Computed values

- SrZrP2O8 (space group P-1, triclinic), O-site vacancy (V_O), 2i site at (0.31, 0.9, 0.58): HSE06 (remark: further charges may be stable) (2+/0) CTL above the VBM 3.18 eV, (2+/0) CTL below the CBM 2.92 eV
- beta-Si3N4 (space group P6_3/m, hexagonal), Ge–Ti defect pair (Ge_Si–Ti_Si): HSE06 (0/-) CTL above the VBM 3.62 eV, (0/-) CTL below the CBM 2.16 eV
- 3C-SiC (space group F-43m), La on Si's site: r²SCAN with HSE06 band edges (0/-) CTL above the VBM 1.53 eV, (0/-) CTL below the CBM 0.70 eV
- InMgYS4 (space group Imma, orthorhombic), S-site F (F_S), 8i site at (0.24, 0.25, 0.01): r²SCAN with HSE06 band edges (+/0) CTL above the VBM 1.70 eV, (+/0) CTL below the CBM 0.02 eV
- Zn2Sn2As3P (space group C2), Sm on Zn's site: HSE06 (remark: 4f levels left out) (+/0) CTL above the VBM 0.97 eV, (+/0) CTL below the CBM 0.00 eV
- ZnMgTeSe (space group R3m, rhombohedral), Zn-site Pm (Pm_Zn): r²SCAN+rVV10 with HSE06 band edges (remark: further charges may be stable; 4f levels left out) (+/-) CTL above the VBM 2.12 eV, (+/-) CTL below the CBM 0.42 eV
- černýite (SnCdCu2S4), Cu-site vacancy (V_Cu): HSE06 (0/-) CTL above the VBM 0.06 eV, (0/-) CTL below the CBM 1.12 eV
- zinc-blende GaAs, Be–Ga defect pair (Be_Ga–Ga_As): r2SCAN (remark: at or just beyond a band edge in HSE06) (2-/3-) CTL above the VBM 1.22 eV
- InCaF5 (space group C2/c, monoclinic), In-on-Ca antisite defect (In_Ca): r²SCAN with HSE06 band edges (+/-) CTL above the VBM 5.73 eV, (+/-) CTL below the CBM 1.64 eV
- La2SiO5 (space group C2/c, monoclinic), O-site vacancy (V_O), Wyckoff position 8f (0.02, 0.09, 0.89): HSE06 (remark: further charges may be stable) (2+/+) CTL above the VBM 3.91 eV, (2+/+) CTL below the CBM 2.38 eV, (+/0) CTL above the VBM 4.87 eV, (+/0) CTL below the CBM 1.41 eV, (0/-) CTL above the VBM 5.94 eV, (0/-) CTL below the CBM 0.34 eV
- cubic GaP, N–H defect pair (N_P–H_i): HSE06 (+/0) CTL above the VBM 1.34 eV, (+/0) CTL below the CBM 0.89 eV, (0/-) CTL above the VBM 1.82 eV, (0/-) CTL below the CBM 0.41 eV
- Mg3TeSe2 (space group Cc), V on Mg's site, site 4a at 0.03 0.41 0.02: r²SCAN+rVV10 with HSE06 band edges (+/0) CTL above the VBM 1.55 eV, (+/0) CTL below the CBM 1.70 eV, (0/-) CTL above the VBM 3.20 eV, (0/-) CTL below the CBM 0.05 eV
- Sr2ZnS3 (space group Pnma), S vacancy, site 4c at 0.37 0.25 0.57: HSE06 (remark: further charges may be stable) (2+/+) CTL above the VBM 1.81 eV, (2+/+) CTL below the CBM 1.57 eV, (+/0) CTL above the VBM 1.88 eV, (+/0) CTL below the CBM 1.50 eV
- trirutile Ta2MgO6, Mg-site Cr (Cr_Mg): r²SCAN with HSE06 band edges (4+/3+) CTL above the VBM 0.46 eV, (4+/3+) CTL below the CBM 3.94 eV, (3+/2+) CTL above the VBM 0.89 eV, (3+/2+) CTL below the CBM 3.52 eV, (2+/+) CTL above the VBM 1.24 eV, (2+/+) CTL below the CBM 3.16 eV
- β-SnB4O7, O-site Cl (Cl_O), site at 0 0.77 0.34, multiplicity 2, Wyckoff letter a: DD-RSH-CAM (remark: further charges may be stable) (+/0) CTL above the VBM 5.07 eV, (+/0) CTL below the CBM 0.82 eV, (0/-) CTL above the VBM 5.45 eV, (0/-) CTL below the CBM 0.44 eV
- tetragonal scheelite VBiO4, vanadium self-interstitial: r²SCAN with HSE06 band edges (5+/4+) CTL above the VBM 1.52 eV, (5+/4+) CTL below the CBM 1.77 eV, (4+/3+) CTL above the VBM 1.71 eV, (4+/3+) CTL below the CBM 1.58 eV, (3+/2+) CTL above the VBM 1.97 eV, (3+/2+) CTL below the CBM 1.32 eV